r2SCAN+U gives NiSeO4·H2O [C2/c] a net magnetization of 0.00 μ_B/atom.
r2SCAN gives KO4PuRb [Cmcm] a net magnetization of 0.00 μ_B/atom.
PBEsol gives Fe2Ir [Cmcm] (remark: not the ground state) a net magnetization of 0.00 μ_B/atom.
LAK gives Br3Mo [Pmmn] (remark: in its own antiferromagnetic order) a net magnetization of 0.00 μ_B/atom.
r2SCAN predicts that Al3Mg2MoS8 [R-3m] has a net magnetization of 0.00 μ_B/atom.
r2SCAN gives Cd3Ti4 [I4/mmm] a net magnetization of 0.00 μ_B/atom.
PBEsol+SOC gives Hf2N6VZr3 [P-62m] a net magnetization of 0.06 μ_B/atom.
r2SCAN predicts that Ir5RuV2 [Amm2] has a net magnetization of 0.00 μ_B/atom.
r2SCAN predicts that UMn2 [Fd-3m] has a net magnetization of 0.97 μ_B/atom.
r2SCAN predicts that BaNbO6RbSn [P63mc] has a net magnetization of 0.00 μ_B/atom.
r2SCAN gives AuRh2Ti3 [P4/mmm] a net magnetization of 0.31 μ_B/atom.
r2SCAN predicts that Mn2NpSi2 [I4/mmm] has a net magnetization of 0.00 μ_B/atom.
r2SCAN gives Sr3Nb2As4 [P2] a net magnetization of 0.02 μ_B/atom.
r2SCAN gives C4HfZr4 [I4/m] a net magnetization of 0.00 μ_B/atom.
r2SCAN predicts that B6Be4O12S [I-43m] has a net magnetization of 0.00 μ_B/atom.
OFR2 gives Bi2FeScO6 [P4/mmm] (on the lattice of Bi2FeAlO6) a net magnetization of 0.10 μ_B/atom.
HSE06 gives Co5Mo2Rh [Amm2] (+3% biaxial strain in the (010) plane, other dimensions held) a net magnetization of 1.04 μ_B/atom.
LDA predicts that As2CrHf [P-3m1] (-2% biaxial strain in the (0001) plane) has a net magnetization of 0.00 μ_B/atom.
r2SCAN predicts that Pt3Tm5 [P63/mcm] (remark: 4f moments left out) has a net magnetization of 0.00 μ_B/atom.
r2SCAN+SOC gives CaVSb2 [R3m] a net magnetization of 0.45 μ_B/atom.
PBEsol predicts that Co3P2O8 [P-1] (remark: doubtful: two programs disagree under PBEsol) has a net magnetization of 0.69 μ_B/atom.
r2SCAN gives GdFe2Ge2 [I4/mmm] a net magnetization of 2.47 μ_B/atom.
LDA gives WV3S4Te4 [P-6m2] a net magnetization of 0.09 μ_B/atom.
r2SCAN predicts that SrAg6Si2 [P4/mmm] has a net magnetization of 0.00 μ_B/atom.